Within r²SCAN, KHg2InF8 (P-1) is found to have an electron effective mass me* at 10° to [011] of 0.46 mₑ, an electron effective mass me* at 31° to [1−11] of 0.59 mₑ and an electron effective mass me* at 15° to [11−1] of 0.62 mₑ.
C10H11ClN3O4P (P-1) was studied in r2SCAN+rVV10, where its H–N nearest-neighbor distance equals 1.03 angstrom, its C–H nearest-neighbor distance equals 1.08 angstrom, its nearest-neighbour N–N distance equals 1.12 angstrom, its C–O nearest-neighbor distance equals 1.25 angstrom, its C–N nearest-neighbor distance equals 1.31 angstrom and its nearest-neighbour C–C distance equals 1.38 angstrom.
ZnNiCrO(PO4)2 (Pnma) was studied in r2SCAN+U, where its energy above the convex hull equals 53 meV atom⁻¹ and its mass density equals 4.03 g/cc.
Ba2AgAlS4 (P21/c) (absolute temperature 300 K) was studied in r2SCAN+rVV10, where its median MFP of heat-carrying phonons equals 20 nm, its v_median of heat-carrying phonons equals 2.1 km s⁻¹ and its median lifetime of the phonons responsible for heat conduction equals 7.7 ps.
When CuCl2 (C2/m) is measured, the formation enthalpy is -220.1 kJ/mol (298 K). Within r2SCAN+rVV10, CuCl2 (Pbam) is found to have a formation energy per atom of -0.79 eV per atom.
Within r2SCAN+rVV10, HgIn2O4 (Fd-3m) is found to have a net spin moment of 0.00 μB/atom.
YWO4 (Cmmm) was studied in TASK, where its calculated VBM–CBM gap equals 0.00 eV.
Ta4VRu5 (P4/mmm) was studied in r²SCAN, where its Im ε_inter at ħω = 0.5 eV equals 113, its Im ε_inter at ħω = 0.75 eV equals 33, its Im ε_inter at ħω = 1 eV equals 24, its Im ε_inter at ħω = 1.25 eV equals 22, its Im ε_inter at ħω = 1.5 eV equals 24 and its Im ε_inter at ħω = 2 eV equals 26.
Cd2GeSiAs4 (I-4) was studied in HSE06 + spin-orbit coupling, where its undoped thermopower S at 600 K with relaxation time inversely proportional to the DOS equals -845 μV K⁻¹ and its undoped thermopower S at 900 K with relaxation time inversely proportional to the DOS equals -560 μV K⁻¹.
Within r²SCAN, Mn4Ir2GaSi (P-4m2) is found to have an ε1 at 633 nm of 7.8 and an imaginary permittivity ε″ at 633 nm of 21.
Within r²SCAN, Cd3PtGa3Ge2 (P-62m) (at p = 6 GPa) is found to have an atomic volume of 17.9 Å³ per atom.
Within r²SCAN, Pb2CdUO8 (Pmmm) is found to have a high-frequency relative permittivity used in polaron modelling of 5.90, a static dielectric constant used in the polaron calculation of 16.1 and a mean longitudinal optical phonon energy ħω_LO of 53 meV.
TaNb6Mo5 (Cmmm) was studied in r²SCAN, where its bulk modulus B0 equals 218 GPa.
Within r2SCAN + spin-orbit coupling, holes in Mg6HfS8 (Fm-3m) is found to have a largest ratio of power factor to scattering time at 300 K of 14 ×10¹⁰ W/(m K² s), a largest ratio of power factor to scattering time at 600 K of 39 ×10¹⁰ W/(m K² s) and a largest ratio of power factor to scattering time at 900 K of 57 ×10¹⁰ W/(m K² s).
Tl2PtAs2S6 (P-3) was studied in r2SCAN+rVV10 shifted to the HSE06 gap, where its calculated offset of the absorption onset above the band gap equals 0.44 eV, its direct absorption edge (α = 10 μm⁻¹) equals 2.13 eV, its α_dir(589 nm) equals 8.1 per μm and its η_max of an ideal 0.5 μm thick solar cell (direct transitions only) equals 17.6 %.
TlCuPuSe2S (P21/m) was studied in r2SCAN+rVV10, where its number of electrons in occupied 5f states per Pu atom equals 5.1, its DOS-weighted average of E − EF over occupied Pu 5f states equals -1.54 eV, its number of electrons in occupied 4p states per Se atom equals 4.5, its DOS-weighted average of E − EF over occupied Se 4p states equals -2.80 eV, its number of electrons in occupied 3p states per S atom equals 4.4 and its DOS-weighted average of E − EF over occupied S 3p states equals -2.92 eV.